DFT results

Ag<sub>3</sub>SbS<sub>4</sub> (Pmn2<sub>1</sub>); r2SCAN; magnetization M 0.00 μB per atom
Ca2NiO3F (P4/nmm), on the lattice of Sr2NiO3F; HSE06; magnetization M 0.14 μB per atom
LuAlO<sub>3</sub> (Pnma); SCAN; magnetization M 0.00 μB per atom
BaSbSe2F (P-1); r²SCAN+rVV10; magnetization M 0.00 μB per atom
Hg<sub>2</sub>Cd (R3m); vdW-DF-cx; magnetization M 0.00 μB per atom
BaLa3Mn4O12 (Pmm2); r²SCAN+U; magnetization M 0.75 μB per atom
KAmO2(CO3) (P63/mmc); r2SCAN; magnetization M 0.00 μB per atom
Ni<sub>5</sub>Zn (C2/m); r2SCAN; magnetization M 0.47 μB per atom
CoPdP<sub>2</sub>O<sub>7</sub> (C2); r²SCAN+U; magnetization M 0.00 μB per atom
SrRhGe<sub>3</sub> (I4mm); r2SCAN; magnetization M 0.00 μB per atom
MgMnPt6 (P4/mmm); r2SCAN; magnetization M 0.54 μB per atom
CaSb<sub>2</sub>F<sub>8</sub> (C2); r²SCAN+rVV10; magnetization M 0.00 μB per atom